DFT results

| Crystal | Symmetry | Case | Functional | Remark | Result |
|---|---|---|---|---|---|
| Fe$_{2}$NiH | I4mm, tetragonal | - | DFT (r2SCAN) | - | density ρ 7.88 g cm⁻³; energy above the convex hull of competing phases 49 meV/atom; cohesive energy E$_{c}$ 4.08 eV/atom; density of states at the Fermi level 0.39 per eV per atom |
| Zn$_{3}$TeSe$_{2}$ | Cc, monoclinic | - | r²SCAN+rVV10 shifted to the HSE06 gap | - | calculated absorption threshold measured from the band-gap energy 0.08 eV; direct optical absorption onset E$_{onset}$ at 10 μm⁻¹ 3.53 eV; direct absorption coefficient at 589 nm 0.00 per μm; ideal solar cell efficiency for a 0.5 μm thick absorber with direct absorption only 14.9 % |
| IrSe2 | Pnma | - | DFT (r2SCAN) | - | formation enthalpy -0.42 eV/atom |
| In0.625Ga0.375As/In0.9375Ga0.0625P on In0.9375Ga0.0625P(110) | - | - | HSE06 with spin–orbit coupling | - | CBO (In$_{0.9375}$Ga$_{0.0625}$P − In$_{0.625}$Ga$_{0.375}$As) 0.327 eV; VBO (In$_{0.625}$Ga$_{0.375}$As − In$_{0.9375}$Ga$_{0.0625}$P) 0.514 eV; calculated band gap E$_{g}$ of In$_{0.625}$Ga$_{0.375}$As 0.571 eV; calculated band gap E$_{g}$ of In$_{0.9375}$Ga$_{0.0625}$P 1.411 eV |
| C14H20N2O2S | P21 | - | r²SCAN+rVV10 | - | energy offset between the first and second valence bands 0.07 eV |
| D1a Ni$_{4}$W | - | - | DFT (r2SCAN) | - | wavenumber of the lowest-lying optical phonon at the Brillouin zone centre (negative if imaginary) 179.4 cm^-1 |
| Pd$_{5}$Ni | C2/m, monoclinic | - | PBEsol+DMFT | - | largest local d moment surviving at long times in the paramagnet 0.808 μB; largest unscreened (instantaneous) d-shell local moment 1.052 μB |
| Ca$_{3}$Pm$_{2}$UAs$_{6}$ | C2/m, monoclinic | - | r²SCAN+rVV10 | 4f levels left out | energy above the convex hull 40 meV/atom; density ρ 5.87 g cm⁻³; formation enthalpy with spin-orbit coupling -1.438 eV/atom |
| LaBi$_{3}$S$_{6}$ | P2$_{1}$/m, monoclinic | - | r²SCAN+rVV10 | - | density ρ 6.13 g cm⁻³; energy above the convex hull of competing phases 3 meV/atom; cohesive energy E$_{c}$ 4.01 eV/atom |
| Sr$_{3}$MgSi$_{2}$O$_{8}$ | P-3m1, trigonal | - | DFT (r2SCAN) | - | mean Bader basin volume V$_{Bader}$ of Sr 16.2 Å^3; mean Bader basin volume V$_{Bader}$ of Mg 4.5 Å^3; mean Bader basin volume V$_{Bader}$ of Si 2.7 Å^3; mean Bader basin volume V$_{Bader}$ of O 14.9 Å^3 |
| Y3Ni2Al7 | R-3m | - | DFT (r2SCAN) | - | ρλ figure of merit along the worst transport axis 24.9 ×10⁻¹⁶ Ω m² |
| KTlO | C2/m, monoclinic | - | HSE06 with spin–orbit coupling | - | thermopower S (undoped, best-conducting direction, 900 K) -776 μV/K; S (undoped, second-best conducting axis, 900 K) -409 μV/K; S (undoped, third-best conducting axis, 900 K) -620 μV/K |
| NiTiTe2 | Pmna | - | r²SCAN+rVV10 | - | volume-normalised absorption cross-section of a small spherical particle in water over 400–700 nm 13 μm²/μm³; volume-normalised absorption cross-section of a small spherical particle in water over 700–1350 nm 4.9 μm²/μm³ |
| AgNiAuO$_{4}$ | Imma, orthorhombic | temperature: 300 K | r²SCAN+U | - | κ$_{ph}$ ∥ a 2.3 W/m·K; phonon thermal conductivity along b 2.5 W/m·K; phonon thermal conductivity parallel to c 2.2 W/m·K |
| fresnoite-type Cs$_{2}$V$_{3}$O$_{8}$ | - | - | r²SCAN+U | - | spontaneous magnetization 0.048 T |
| Sc$_{5}$Sb$_{4}$Se | Immm, orthorhombic | - | DFT (r2SCAN) | - | lightness (L*) 71; a* -1; CIE 1976 b* coordinate 0.00; CIELAB chroma C* 1 |